{"compound": "C1 Ca2 Mn2 Si2", "space_group": "I4/mmm, no. 139", "method": "r2SCAN+rVV10", "calcium 3d density of states at the Fermi energy per eV per calcium atom": 0.26, "manganese 3d density of states at the Fermi energy per eV per manganese atom": 0.47, "silicon 3p density of states at the Fermi energy per eV per silicon atom": 0.18, "carbon 2p density of states at the Fermi energy per eV per carbon atom": 0.17}
{"compound": "tellurium (Te)", "space_group": "R-3, no. 148", "system": "Li interstitial defect, Δμ at the growth limit of lowest defect ΔHf", "method": "r2SCAN+rVV10 with HSE06 band edges", "ΔEf(q = +1) with the Fermi energy at the VBM [eV]": -0.41, "ΔEf(q = 0) with the Fermi energy at the VBM [eV]": 0.48}
{"compound": "Cu1 Ga4 Mg2 Ni1", "space_group": "Amm2, no. 38", "method": "DFT (r2SCAN)", "Ni–Ga nearest-neighbor distance [Å]": 2.43, "Cu–Ga nearest-neighbor distance [Å]": 2.48, "Mg–Ni nearest-neighbor distance [Å]": 2.62, "Mg–Cu nearest-neighbor distance [Å]": 2.63}
{"compound": "Bi2 Pt1 Y5", "space_group": "Pnma, no. 62", "method": "r2SCAN+rVV10", "number of electrons in occupied 4d states per Y atom": 2.0, "barycentre of the filled part of the Y 4d band referenced to the Fermi energy [eV]": -2.09, "number of electrons in occupied 5d states per Pt atom": 8.8, "barycentre of the filled part of the Pt 5d band referenced to the Fermi energy [eV]": -3.85, "number of electrons in occupied 6s states per Bi atom": 1.6, "barycentre of the filled part of the Bi 6s band referenced to the Fermi energy [eV]": -11.50}
{"compound": "S6 Sb1 Y3", "space_group": "R-3, no. 148", "method": "r2SCAN+rVV10", "ρ [g/cm3]": 3.81, "E_hull (compound itself excluded from the hull) [meV/atom]": 60, "cohesive energy of the solid [eV atom⁻¹]": 5.26}
{"compound": "BaRhCoSn2", "space_group": "P4/nmm", "method": "SevenNet-l3i5 (machine-learned potential)", "V/N [Å³/atom]": 23}
{"compound": "Cd3 S2 Se1", "space_group": "Fdd2, no. 43", "system": "substitutional N on the Se site, Δμ at the growth limit of lowest defect ΔHf", "method": "r2SCAN+rVV10 with HSE06 band edges", "remark": "further charges may be stable", "ΔHf (EF = E_VBM + Eg/2) [eV]": 3.01}
{"compound": "V5Si", "space_group": "Cmmm", "system": "(010) surface, ending in V over V and V", "method": "DFT (r2SCAN)", "vacuum work function [eV]": 4.9}
{"compound": "scandium thiophosphate (ScPS₄)", "space_group": "P2₁/c, no. 14", "method": "r2SCAN+rVV10", "B/G": 1.75, "longitudinal sound velocity vL [km/s]": 4.24, "shear wave velocity [km/s]": 2.42, "average sound velocity [km/s]": 2.69, "Debye temperature θD [K]": 286, "κph,min [W/(m K)]": 0.65}
{"compound": "Ga(NO2)(NO3)4", "space_group": "I-4", "method": "r2SCAN + spin-orbit coupling", "valence-band spin-splitting energy [meV]": 0.00, "conduction-band spin splitting [meV]": 0.00}
{"compound": "Br5 Ce1 Cs2", "space_group": "Pnma, no. 62", "method": "r2SCAN+U", "E_above_hull [meV/atom]": 0.0, "ρ [g/cm3]": 4.29}
{"compound": "F5 Sc1 Zn1", "space_group": "C2/c, no. 15", "method": "DFT (r2SCAN)", "number of electrons in occupied 3d states per Zn atom": 9.9, "occupied Zn 3d band center relative to the valence band maximum [eV]": -2.67, "number of electrons in occupied 3d states per Sc atom": 1.0, "occupied Sc 3d band center relative to the valence band maximum [eV]": -2.92, "number of electrons in occupied 2p states per F atom": 5.7, "occupied F 2p band center relative to the valence band maximum [eV]": -2.20}
{"compound": "F6 Li1 Rb2 Ru1", "space_group": "Fm-3m, no. 225", "system": "99Ru Mössbauer spectrum", "method": "DFT (r2SCAN)", "Ru IS vs. Ru metal [mm/s]": -0.77, "Ru quadrupole interaction eQV_zz [mm/s]": -1.82, "electric field gradient Vzz at Ru [×10²¹ V/m²]": -23.4, "electric field gradient asymmetry η at the ruthenium nucleus": 0.00}
{"compound": "Mo1 Ni4 Pt3", "space_group": "I4/mmm, no. 139", "method": "DFT (r2SCAN)", "electric field gradient Vzz at Mo [×10²¹ V/m²]": 4.56, "electric field gradient asymmetry η at the molybdenum nucleus": 0.00, "magnitude of the Mo quadrupole coupling constant [MHz]": 2.43, "highest zero-field quadrupole resonance frequency of the Mo nuclei [MHz]": 0.728, "electric field gradient Vzz at Ni [×10²¹ V/m²]": 1.08}
{"compound": "BABF (BaAl(BO₃)F₂)", "space_group": "P-62c, no. 190", "system": "600 K", "method": "DFT (r2SCAN)", "cubic anharmonicity of the forces at classical thermal amplitudes as a percentage of the harmonic term": 20, "four-phonon percentage of the total scattering rate of heat-carrying phonons": 20, "wave-like tunneling share of κL in percent": 22}
{"compound": "pyroxene CaZnGe₂O₆", "system": "Zn vacancy defect, Δμ at the growth limit of lowest defect ΔHf", "method": "r2SCAN with HSE06 band edges", "ΔHf (EF = E_VBM + Eg/2) [eV]": 3.37}
{"compound": "Ho6FeSb2", "space_group": "P-62m", "method": "DFT (r2SCAN)", "remark": "4f moments left out; the magnetic order is undecided", "largest atom-resolved magnetic moment [μ_B]": 2.60, "μ_0M_s [T]": 0.01, "spin polarization ratio at the Fermi energy (absolute value) [%]": 32, "energetic preference for ferromagnetism over the lowest-lying alternative ordering [meV per magnetic atom]": 1}
{"compound": "Ag1 Al6 Ca1", "space_group": "P4/mmm, no. 123", "system": "neutral antisite Al on the Ca sublattice, 32-atom supercell, referenced to the pure elements", "method": "r2SCAN+rVV10", "remark": "doubtful: it includes the strain energy of another functional's geometry", "formation enthalpy [eV]": 2.9}
{"compound": "famatinite Cu3SbS4", "space_group": "I-42m", "system": "electrons", "method": "HSE06 + spin-orbit coupling", "900 K Seebeck coefficient when doped to 1e+18 carriers per cubic centimeter [μV K⁻¹]": -18, "900 K Seebeck coefficient when doped to 1e+19 carriers per cubic centimeter [μV K⁻¹]": -156, "900 K Seebeck coefficient when doped to 1e+20 carriers per cubic centimeter [μV K⁻¹]": -214, "900 K Seebeck coefficient when doped to 1e+21 carriers per cubic centimeter [μV K⁻¹]": -85}
{"compound": "Cr(110) on Ga2O3(01−12) (corundum structure)", "method": "r2SCAN+rVV10", "interfacial distance [Å]": 1.12}
{"compound": "Ga1 Ni1 O3", "space_group": "P-1, no. 2", "method": "r2SCAN+U", "hole effective mass at 15° from the normal to the ac plane [m_0]": 2.6, "hole effective mass at 41° from the normal to the ab plane [m_0]": 6.6, "effective mass of holes at 42° to the a-axis [m_0]": 9.0}
{"compound": "La3Ni7Ga4", "space_group": "C2/m", "method": "DFT (r2SCAN)", "perceptual lightness L*": 79, "colour parameter a*": 0.00, "CIELAB b* (+ yellow, − blue)": 2, "CIELAB chroma C*": 2}
{"compound": "2D heterostructure HfNI/HfSSe", "method": "r2SCAN+rVV10", "adhesion energy [meV Å⁻²]": 14.70, "interlayer distance [Å]": 3.632, "interfacial dipole step ΔV [eV]": -0.111}
{"compound": "hafnium silicon telluride (HfSiTe)", "space_group": "P4/nmm, no. 129", "method": "DFT (r2SCAN)", "calculated electronic band gap [eV]": 0.0}